With r2SCAN+rVV10, we obtain for La4Bi2TeSe [P2/m, No. 10] an imaginary part of the interband dielectric function at 0.5 eV of 11, an imaginary part of the interband dielectric function at 0.75 eV of 4.1, an imaginary part of the interband dielectric function at 1 eV of 1.8, an imaginary part of the interband dielectric function at 1.25 eV of 1.2, an imaginary part of the interband dielectric function at 1.5 eV of 3.0 and an imaginary part of the interband dielectric function at 2 eV of 6.1. Calculations on SrMg7O8 [P3m1, No. 156] with r2SCAN0+SOC yield a theoretical direct band gap of 5.913 eV. With r2SCAN meta-GGA, we obtain for Ca2MgCu3 [P6_3/mmc, No. 194] a CIE 1976 lightness of 90, a CIE 1976 a* coordinate of -2, a CIELAB b* (+ yellow, − blue) of 19 and a chroma (C*_ab) of 19. With r2SCAN+rVV10, we obtain for Sr8Bi2Sb3 [Cmmm] a saturation magnetisation μ_0M_s of 0.012 T and an electron spin polarisation at ε_F of 23 %.